Computed values

formula	space group	system	measured	functional	result
Pd3In	Pm-3m	-	-	r²SCAN	molar heat capacity at constant volume at 50 K 40.4 J/(mol K); molar heat capacity at constant volume at 100 K 75.6 J/(mol K); molar heat capacity at constant volume at 200 K 92.8 J/(mol K); molar heat capacity at constant volume at 298 K 96.4 J/(mol K); molar heat capacity at constant volume at 600 K 98.8 J/(mol K); molar heat capacity at constant volume at 1000 K 99.6 J/(mol K)
Co2CuAl2	I4/mmm	(110) surface, 6.0 Å film	-	PBEsol+DMFT	Sommerfeld constant 42.875 mJ/(mol K²)
Ti2CoNi2Si4	P3m1	(11-20) surface, 3.8 Å film	-	PBEsol+DMFT	Sommerfeld constant 26.559 mJ/(mol K²)
Cu8Ga	I4/mmm	-	-	r²SCAN	E_hull 5 meV atom⁻¹; cohesive energy 3.82 eV/atom; Fermi-level density of states 0.30 per eV per atom; unrenormalised electronic heat capacity coefficient 6.48 mJ/(mol K²); density 9.08 g/cm3
CdBeSe2 (cadmium beryllium selenide)	I-42d, no. 122	-	-	r²SCAN	lowest ω_opt(Γ) (< 0 if imaginary) 60.96 cm-1; mean coefficient of linear thermal expansion at room temperature 6.822 ppm/°C; macroscopic Grüneisen parameter at room temperature 0.791; Cp at room temperature 89.28 J/(mol K); 298.15 K entropy 128.60 J/(mol K)
GaAl2As2Sb	I-4m2, no. 119	-	-	PET-OMAD-S (machine-learned potential)	lowest ω_opt(Γ) (< 0 if imaginary) 66.50 cm-1; mean coefficient of linear thermal expansion at room temperature 3.986 ppm/°C; macroscopic Grüneisen parameter at room temperature 0.461; Cp at room temperature 136.98 J/(mol K); 298.15 K entropy 191.94 J/(mol K)
Sc2InS	R-3m	temperature: 300	-	self-consistent phonons (a learned potential corrected by r²SCAN, on DFT's structure as the potential relaxed it when warm)	vibrational entropy at room temperature from SCPH with an r2SCAN-corrected machine-learning potential 124.4 J/(mol K); temperature above which the structure is dynamically stable by SCPH with a machine-learning potential corrected to r2SCAN 0.0 K; σ^A (300 K, SCPH, r2SCAN-corrected MLIP, no zero-point motion) 0.19
Cu3SF	P212121, no. 19	-	-	PET-MAD, harmonic, on a structure that the potential relaxed and DFT didn't	MLIP ratio of the top to the bottom of the first phonon gap (1 if gapless) 1.04; zero-point vibrational energy (ZPVE) from a machine-learning interatomic potential 32.5 meV atom⁻¹; S_vib (298 K, MLIP) 173.0 J/(mol K)
YRhAl5	P4/mmm	-	-	r²SCAN	E_hull 26 meV atom⁻¹; cohesive energy 4.60 eV/atom; Fermi-level density of states 0.26 per eV per atom; unrenormalised electronic heat capacity coefficient 4.27 mJ/(mol K²); density 4.31 g/cm3
intermetallic Sr2Pd2Cu	C2/c, no. 15	-	-	r²SCAN	E_hull 9 meV atom⁻¹; cohesive energy 3.61 eV/atom; Fermi-level density of states 0.31 per eV per atom; unrenormalised electronic heat capacity coefficient 3.70 mJ/(mol K²); density 6.48 g/cm3
trigonal BaSi2	-	-	BaSi2 (Pnma): linear thermal expansion coefficient = 8.2 10⁻⁶/K (293 to 923 K)	GGA-PBEsol	mean coefficient of linear thermal expansion at room temperature 10.29 ppm/°C; macroscopic Grüneisen parameter at room temperature 1.102; Cp at room temperature 69.60 J/(mol K); 298.15 K entropy 95.67 J/(mol K)
Y7Ir2Te2	Imm2	-	-	r²SCAN	E_hull 0.0 meV atom⁻¹; cohesive energy 5.35 eV/atom; Fermi-level density of states 0.60 per eV per atom; unrenormalised electronic heat capacity coefficient 15.6 mJ/(mol K²); density 7.05 g/cm3; formation energy E_f calculated with spin–orbit coupling (SOC) -1.014 eV/atom